Computed values

We ran r²SCAN+rVV10 on Cu2TaSe4 (space group P-42m, tetragonal) and found that its layer net moment is 1 μB per formula unit, its layer thickness between outermost nuclei is 2.67 Å, its layer strain when freed is -0.3 %, its layer spacing in the crystal is 5.18 Å and its shortest contact between layers is 3.80 Å.
We ran r2SCAN on Ba3CaTa2O9 (space group P-3m1, trigonal) and found that its lowest optical phonon at the zone centre (negative if imaginary) is 70.91 cm⁻¹.
When the (31-2) face of Fe4AlGe (space group C2/m, monoclinic) is calculated with r2SCAN, the work function is 4.56 eV.
When amorphous Ti44Si33Ta23 oxide is calculated with r²SCAN+rVV10 (remark: a learned potential made the glass), the harmonic heat capacity (500 K) is 0.622 J/(g K) and the harmonic heat capacity (600 K) is 0.652 J/(g K).
When a Rh vacancy in Pa3Rh3Sb4 (space group I-43d, cubic) is calculated with r²SCAN with HSE06 band edges (remark: further charges may be stable), the unpaired electrons (charge +1) is 0.00, the unpaired electrons (charge 0) is 1 and the unpaired electrons (charge -1) is 2.
We ran r2SCAN on YNi4In (space group Cmmm, orthorhombic) and found that its nearest neighbours (Ni–Ni) is 2.44 Å, its nearest neighbours (Ni–In) is 2.55 Å and its nearest neighbours (Y–Ni) is 2.77 Å.
When Cd5ZnSeS3Te2 (space group Cm, monoclinic) (ε_biax = -2% in the (010) plane) is calculated with HSE06 (remark: without LO-TO splitting), the highest zone-center phonon is 299 cm⁻¹.
When Ga29S71 glass (at.%) is calculated with r²SCAN+rVV10 (remark: a learned potential made the glass), the density is 2.898 g/cm³, the Young's modulus is 23.880 GPa, the mean coordination is 2.820, the mean bond length is 2.261 Å and the formation energy is -0.427 eV/atom.
We ran vdW-DF2 on Fr2RbLuF6 (space group Fm-3m, cubic) and found that its electron effective mass is 0.41 electron masses.
When SrLa2MgN (space group P4/mmm, tetragonal) is calculated with r²SCAN+rVV10, the absorption of a small sphere in water (400 to 700 nm) is 28 μm²/μm³ and the absorption of a small sphere in water (700 to 1350 nm) is 9.8 μm²/μm³.
When NiCrTe3 (space group R-3, rhombohedral) is calculated with r2SCAN, the plasma frequency is 2.53 eV, the rms Fermi velocity is 4.15 ×10⁵ m/s, the resistivity times mean free path is 34.4 ×10⁻¹⁶ Ω m², the lowest plasma frequency is 2.40 eV, the highest plasma frequency is 2.77 eV and the resistivity times mean free path along best axis is 31.3 ×10⁻¹⁶ Ω m².
We ran HSE06 on RbInS2 (space group C2/c, monoclinic) (geometry optimized at the r²SCAN+rVV10 level) and found that its calculated band gap is 3.29 eV.